## Zn2CuBS4 (No. 121)
PBE results
magnetic moment per formula unit: 0.00 μB

## Nb3Ir5 (Fmm2)
r2SCAN results
magnetic moment per formula unit: 0.00 μB

## tausonite (TiSrO3)
r2SCAN results
magnetic moment per formula unit: 0.00 μB

## ScBa2Si2O7Br (No. 100)
HSE06 results
magnetic moment per formula unit: 0.00 μB

## Zr2GeO2 (No. 63)
r2SCAN results
magnetic moment per formula unit: 0.00 μB

## MoRh15Co8S32 (No. 166)
r2SCAN results
remark: the magnetic order is undecided
magnetic moment per formula unit: 3.00 μB

## CoLa2Ge (No. 11)
r2SCAN results
magnetic moment per formula unit: 0.00 μB

## UPbK2S4 (No. 10)
r²SCAN+rVV10 results
magnetic moment per formula unit: 0.00 μB

## SrB2O4 (R-3c)
r²SCAN+rVV10 results
magnetic moment per formula unit: 0.00 μB

## hexagonal InGdO3
HSE06 results
remark: the magnetic order is undecided
magnetic moment per formula unit: 2.33 μB

## Bi2HfO4Se (P4/mmm)
r²SCAN+rVV10 results
magnetic moment per formula unit: 0.00 μB

## TlNi2Y4Ge4 (No. 12)
r2SCAN results
magnetic moment per formula unit: 0.00 μB